Compound & Space group & Method & Result \\
\hline
orthorhombic Ti₄Fe₂Si₅ & Ibam & r²SCAN & states at the Fermi level per eV per atom of its element (Ti 3d) 0.75; states at the Fermi level per eV per atom of its element (Fe 3d) 0.60; states at the Fermi level per eV per atom of its element (Si 3p) 0.12 \\
tetragonal RaBr₂F₈ & I4̄ & r²SCAN & energy above hull 0.0 meV/atom; cohesive energy 2.87 eV/atom; density 4.56 g/cm³; formation energy with spin-orbit coupling -1.850 eV/atom \\